Q: What does DFT-PBEsol give for tetragonal NaAlGe (No. 129)?
A: The cell volume V (6 atoms) is 126.2 Å³.

Task: estimate the PET-OMAD-S (machine-learned potential) result for InGa3Al4Sb7As (P1).
Answer: cell volume V 459.8 Å³ and number of formula units Z 1